Sr3CaZn2 (space group P4/mmm) by r2SCAN → phonon-limited basal-plane resistivity at 300 K 29.78 uOhm cm, ρ_c (phonon-limited, 300 K) 39.13 uOhm cm, electron-phonon interaction constant lambda 0.288, electron mean free path at 300 K 6.810 nm
Sb3 Sc1 Se4 Te2 (space group No. 8), -3% uniaxial deformation along [010] by HSE06+D3 → longest Se–neighbour distance in the first coordination sphere 3.294 Å
Co2 Mg1 Ni1 O6 (space group No. 2) by r²SCAN+U → magnitude of the Ni quadrupole coupling constant 7.98 MHz, max. NQR freq. (Ni) 4.23 MHz, V_zz(Co) -13.8 ×10²¹ V/m², Co quadrupolar asymmetry parameter η_Q 0.34, magnitude of the Co quadrupole coupling constant 140 MHz, max. NQR freq. (Co) 29.6 MHz
C3 Y4 (space group No. 220) by HSE06 with spin–orbit coupling → σ/τ (undoped, 600 K) 0.00011 ×10¹⁸ per Ω m s, σ/τ (undoped, 900 K) 0.0079 ×10¹⁸ per Ω m s
As1 Sb2 Sc6 Se3 (space group No. 12) by r2SCAN → enthalpy of formation -1.55 eV/atom
As1 B3 Bi3 Ga1 (space group No. 8) by LDA (remark: doubtful: it includes the strain energy of another functional's geometry) → enthalpy of formation 0.55 eV/atom
Fr2ICl (space group R-3m) by HSE06 → calculated smallest direct gap 4.61 eV, calculated E_g^SOC 4.26 eV, calculated E_g^dir (with SOC) 4.26 eV
X2-Y2SiO5, chlorine-for-oxygen substitution (Cl_O), crystallographic site 8f, atomic coordinates (0.09, 0.5, 0.14) by r²SCAN with HSE06 band edges → spectral width of the emission at T = 300 K (h⁺ capture, initial q = -1) 0.80 eV
C10H11N3O5 (space group P-1) by r²SCAN+rVV10 → calculated smallest direct gap 2.39 eV
HfO2 with a crystalline Ni3Ti overlayer, interfacial oxygen 2 nm⁻² by r2SCAN (remark: a learned potential made the glass; this method failed its lab check) → EWF 4.076 eV
D022 VPd3, -2% biaxial strain parallel to (001) by r2SCAN → total magnetic moment per atom 0.27 μB/atom
anatase TiO2 (space group No. 141), nitrogen-for-oxygen substitution (N_O) by HSE06 → net magnetic moment of the defect with charge +5 0 μ_B, net magnetic moment of the defect with charge -1 0 μ_B